DFT results

GGA-PBEsol gives Gd₃RuO₇ [#63] a volume of the conventional unit cell of 564.7 Å³ and a number of atoms in the cell of 44.